Crystal	Space group	System	Theory	Result
Mn5O8	C2/m	-	harmonic phonons (r2SCAN+U+rVV10, with PBEsol+U's Born charges)	ratio of the lowest phonon gap's upper edge to its lower (1 if there is no gap) by r2SCAN+U 1; zero-point energy by r2SCAN+U 75.0 meV per atom; vibrational entropy at 298 K by r2SCAN+U 202 J/(mol K); harmonic heat capacity at 298 K by r2SCAN+U 234 J/(mol K)
Ra2SrMoO6	C2/m	element: Sr	r2SCAN+U, harmonic	ratio of the lowest phonon gap's upper edge to its lower (1 if there is no gap) by r2SCAN+U 1.31; zero-point energy by r2SCAN+U 49.9 meV per atom; vibrational entropy at 298 K by r2SCAN+U 290 J/(mol K); mean frequency of Sr's vibrations by r2SCAN+U 168 cm⁻¹; mean force constant of Sr by r2SCAN+U 163 N/m
CaLaCrTiO6	Pc	-	harmonic phonons (r2SCAN+U, with PBEsol+U's Born charges)	ratio of the lowest phonon gap's upper edge to its lower (1 if there is no gap) by r2SCAN+U 1.09; zero-point energy by r2SCAN+U 64.4 meV per atom; vibrational entropy at 298 K by r2SCAN+U 190 J/(mol K); harmonic heat capacity at 298 K by r2SCAN+U 194 J/(mol K)
Sr2CoNbO6	Fm-3m	-	r2SCAN+U, harmonic	ratio of the lowest phonon gap's upper edge to its lower (1 if there is no gap) by r2SCAN+U 1.14; zero-point energy by r2SCAN+U 64.6 meV per atom; vibrational entropy at 298 K by r2SCAN+U 202 J/(mol K)
CrTi2O5	P-1	-	harmonic phonons (r2SCAN+U, with PBEsol+U's Born charges)	ratio of the lowest phonon gap's upper edge to its lower (1 if there is no gap) by r2SCAN+U 1; zero-point energy by r2SCAN+U 74.5 meV per atom; vibrational entropy at 298 K by r2SCAN+U 120.0 J/(mol K); harmonic heat capacity at 298 K by r2SCAN+U 145.6 J/(mol K)
Mg3MnO4	Pm-3m	-	harmonic phonons (r2SCAN+U, with PBEsol+U's Born charges)	ratio of the lowest phonon gap's upper edge to its lower (1 if there is no gap) by r2SCAN+U 1.08; zero-point energy by r2SCAN+U 66.0 meV per atom; vibrational entropy at 298 K by r2SCAN+U 129.6 J/(mol K); harmonic heat capacity at 298 K by r2SCAN+U 155.2 J/(mol K)
AlWO4	C2/m	-	r2SCAN+U, harmonic	ratio of the lowest phonon gap's upper edge to its lower (1 if there is no gap) by r2SCAN+U 1; zero-point energy by r2SCAN+U 82.8 meV per atom; vibrational entropy at 298 K by r2SCAN+U 83.4 J/(mol K)
TiSnO4	Pmma	-	r2SCAN+U, harmonic	ratio of the lowest phonon gap's upper edge to its lower (1 if there is no gap) by r2SCAN+U 1; zero-point energy by r2SCAN+U 71.6 meV per atom; vibrational entropy at 298 K by r2SCAN+U 106.8 J/(mol K)